LiScSn2O6 in R3 / HSE / conventional cell volume (hexagonal axes, Z = 3) 342.6 Å³
H6 Na2 Pd1 in Fm-3m / r2SCAN+rVV10 / conventional cell volume (Z = 4) 375.0 Å³ / volume per atom 10.42 Å³
Li4MgCo3O8 in C2/m / r2SCAN+U / unit cell volume 261.1 Å³ / number of formula units Z 2
Ag1 Al1 Ti2 in P4/mmm / r²SCAN / volume of the conventional unit cell 65.44 Å³ / number of formula units Z 1
Nb1 Pt1 Si1 in P6_3mc / HSE12 / unit cell volume 91.69 Å³ / number of atoms in the cell 6
Al1 Au1 Li1 Sc1 in F-43m / BLYP / cell volume V 277.4 Å³ / number of formula units Z 4
Al1 In1 O6 Sn1 Sr1 in R3 / r²SCAN / unit-cell volume (hexagonal axes) 432.9 Å³ / number of formula units Z 3
Hf4 Pt1 Si5 in C2/m / r²SCAN / unit cell volume 325.0 Å³ / number of atoms in the cell 20 / volume per atom 16.25 Å³